compound & space group & system & method & remark & result \\
\hline
TiPd2Cu & I4/mmm, no. 139 & - & r2SCAN meta-GGA & - & energy above the convex hull 0.0 meV atom⁻¹; cohesive energy (E_coh) 4.73 eV atom⁻¹; density of states at the Fermi level 0.46 per eV per atom; unrenormalised electronic heat capacity coefficient 4.36 mJ/(mol K²); ρ_calc 9.57 g/cc \\
Na2BaSi2O6 & P21 & - & r2SCAN meta-GGA & - & isochoric heat capacity CV at T = 50 K 41 J/(mol K); isochoric heat capacity CV at T = 100 K 96 J/(mol K); isochoric heat capacity CV at T = 200 K 162 J/(mol K); isochoric heat capacity CV at T = 298 K 197 J/(mol K); isochoric heat capacity CV at T = 600 K 245 J/(mol K); isochoric heat capacity CV at T = 1000 K 263 J/(mol K) \\
Cu4MnSi2S7 & C2, no. 5 & - & r2SCAN meta-GGA & - & phonon contribution to the entropy (T = 50 K) 43 J/(mol K); phonon contribution to the entropy (T = 100 K) 127 J/(mol K); phonon contribution to the entropy (T = 200 K) 280 J/(mol K); phonon contribution to the entropy (T = 298 K) 395 J/(mol K); phonon contribution to the entropy (T = 600 K) 622 J/(mol K); phonon contribution to the entropy (T = 1000 K) 797 J/(mol K) \\
wolframite-type scandium niobate (ScNbO4) & - & - & r2SCAN meta-GGA & - & orientation-averaged linear thermal expansion coefficient αL(300 K) 3.914 ×10⁻⁶ K⁻¹; overall Grueneisen parameter (T = 300 K) 0.784; heat capacity Cp at room temperature 112.32 J/(mol K); entropy at 298.15 K 101.34 J/(mol K) \\
Ca2PdAu & Fm-3m, no. 225 & - & r2SCAN meta-GGA & - & energy above the convex hull 37 meV atom⁻¹; cohesive energy (E_coh) 3.67 eV atom⁻¹; density of states at the Fermi level 0.51 per eV per atom; unrenormalised electronic heat capacity coefficient 4.80 mJ/(mol K²); ρ_calc 7.06 g/cc; spin-orbit-corrected formation energy per atom -0.745 eV atom⁻¹ \\
La4SbSe3 & I4/mmm, no. 139 & - & r²SCAN+rVV10 & - & energy above the convex hull 16 meV atom⁻¹; cohesive energy (E_coh) 5.55 eV atom⁻¹; density of states at the Fermi level 0.53 per eV per atom; unrenormalised electronic heat capacity coefficient 9.92 mJ/(mol K²); ρ_calc 6.35 g/cc; spin-orbit-corrected formation energy per atom -2.075 eV atom⁻¹ \\
KCu2SeS & I4mm, no. 107 & - & r2SCAN meta-GGA & - & energy above the convex hull 0.0 meV atom⁻¹; cohesive energy (E_coh) 3.50 eV atom⁻¹; density of states at the Fermi level 0.50 per eV per atom; unrenormalised electronic heat capacity coefficient 5.90 mJ/(mol K²); ρ_calc 4.55 g/cc \\
CdV2S6 & C2/m, no. 12 & - & PBEsol+DMFT & - & linear specific heat coefficient γ 5.499 mJ/(mol K²) \\
amorphous aluminum hafnium oxynitride (Al0.5Hf0.5O1.317N0.289) & - & - & r²SCAN+rVV10 & a learned potential made the glass & lattice vibrational entropy at room temperature 2.06 k_B per atom; ZPE 78.6 meV atom⁻¹ \\
ScCrO4 (110) & I41/amd, no. 141 & 4.8 Å film & PBEsol+DMFT & - & linear specific heat coefficient γ 35.724 mJ/(mol K²) \\
Ga4SbAs3 & P-43m & - & r²SCAN+rVV10, harmonic, at constant volume & - & constant-volume heat capacity at 298 K (r2SCAN, harmonic approximation) 186.4 J/(mol K) \\
Zr2V4Sn3C3 & C2/c, no. 15 & - & r2SCAN meta-GGA & - & energy above the convex hull 72 meV atom⁻¹; cohesive energy (E_coh) 5.74 eV atom⁻¹; density of states at the Fermi level 0.56 per eV per atom; unrenormalised electronic heat capacity coefficient 15.7 mJ/(mol K²); ρ_calc 7.16 g/cc; spin-orbit-corrected formation energy per atom -0.516 eV atom⁻¹ \\
Mn2TiS4 & Cm, no. 8 & - & r2SCAN meta-GGA & - & isochoric heat capacity CV at T = 50 K 36.4 J/(mol K); isochoric heat capacity CV at T = 100 K 93.8 J/(mol K); isochoric heat capacity CV at T = 200 K 144.9 J/(mol K); isochoric heat capacity CV at T = 298 K 159.6 J/(mol K); isochoric heat capacity CV at T = 600 K 170.8 J/(mol K); isochoric heat capacity CV at T = 1000 K 172.9 J/(mol K) \\
Am4O4S3 & Amm2, no. 38 & - & r2SCAN meta-GGA & - & energy above the convex hull 25 meV atom⁻¹; cohesive energy (E_coh) 5.31 eV atom⁻¹; density of states at the Fermi level 0.39 per eV per atom; unrenormalised electronic heat capacity coefficient 10.2 mJ/(mol K²); ρ_calc 9.41 g/cc; spin-orbit-corrected formation energy per atom -2.710 eV atom⁻¹ \\
La2SiO4Te & Pbcm, no. 57 & - & r2SCAN meta-GGA & - & phonon contribution to the entropy (T = 50 K) 20.0 J/(mol K); phonon contribution to the entropy (T = 100 K) 62.4 J/(mol K); phonon contribution to the entropy (T = 200 K) 136.8 J/(mol K); phonon contribution to the entropy (T = 298 K) 194.4 J/(mol K); phonon contribution to the entropy (T = 600 K) 313.6 J/(mol K); phonon contribution to the entropy (T = 1000 K) 410.4 J/(mol K) \\
RhS2 & Pa-3 & - & r2SCAN meta-GGA & - & isochoric heat capacity CV at T = 50 K 11.7 J/(mol K); isochoric heat capacity CV at T = 100 K 35.4 J/(mol K); isochoric heat capacity CV at T = 200 K 59.7 J/(mol K); isochoric heat capacity CV at T = 298 K 67.2 J/(mol K); isochoric heat capacity CV at T = 600 K 72.9 J/(mol K); isochoric heat capacity CV at T = 1000 K 74.1 J/(mol K) \\
Ag3CuS2 & I41/a, no. 88 & - & r2SCAN meta-GGA & - & phonon contribution to the entropy (T = 50 K) 69.0 J/(mol K); phonon contribution to the entropy (T = 100 K) 132.6 J/(mol K); phonon contribution to the entropy (T = 200 K) 216.6 J/(mol K); phonon contribution to the entropy (T = 298 K) 271.8 J/(mol K); phonon contribution to the entropy (T = 600 K) 373.2 J/(mol K); phonon contribution to the entropy (T = 1000 K) 449.4 J/(mol K) \\
Sr3Au2In7 & R-3m, no. 166 & - & r2SCAN meta-GGA & - & energy above the convex hull 92 meV atom⁻¹; cohesive energy (E_coh) 2.93 eV atom⁻¹; density of states at the Fermi level 0.41 per eV per atom; unrenormalised electronic heat capacity coefficient 11.6 mJ/(mol K²); ρ_calc 7.56 g/cc; spin-orbit-corrected formation energy per atom -0.516 eV atom⁻¹ \\
alpha-cobalt (0001) (Co) & P63/mmc, no. 194 & 6.0 Å film & PBEsol+DMFT & - & linear specific heat coefficient γ 19.35 mJ/(mol K²) \\
ZrNbAl2Ga2 & Imm2 & - & PBEsol+DMFT & - & linear specific heat coefficient γ 4.926 mJ/(mol K²) \\
KPu4Cl12 & Im-3, no. 204 & - & r²SCAN+U & - & energy above the convex hull 63 meV atom⁻¹; density of states at the Fermi level 0.59 per eV per atom; unrenormalised electronic heat capacity coefficient 23.6 mJ/(mol K²); ρ_calc 4.16 g/cc; N(EF) including spin-orbit coupling 0.66 per eV per atom \\
Mg5Zn2Sn & I4/mcm, no. 140 & - & r2SCAN meta-GGA & - & energy above the convex hull 74 meV atom⁻¹; cohesive energy (E_coh) 1.93 eV atom⁻¹; density of states at the Fermi level 0.37 per eV per atom; unrenormalised electronic heat capacity coefficient 7.04 mJ/(mol K²); ρ_calc 3.69 g/cc; spin-orbit-corrected formation energy per atom -0.086 eV atom⁻¹ \\
La4SnGe & P21/m, no. 11 & - & r2SCAN meta-GGA & - & energy above the convex hull 70 meV atom⁻¹; cohesive energy (E_coh) 4.51 eV atom⁻¹; density of states at the Fermi level 0.78 per eV per atom; unrenormalised electronic heat capacity coefficient 11.04 mJ/(mol K²); ρ_calc 6.52 g/cc; spin-orbit-corrected formation energy per atom -0.703 eV atom⁻¹ \\
AuSb & Fm-3m, no. 225 & - & r2SCAN meta-GGA & - & energy above the convex hull 27 meV atom⁻¹; cohesive energy (E_coh) 3.00 eV atom⁻¹; density of states at the Fermi level 0.47 per eV per atom; unrenormalised electronic heat capacity coefficient 2.20 mJ/(mol K²); ρ_calc 11.43 g/cc; spin-orbit-corrected formation energy per atom -0.020 eV atom⁻¹ \\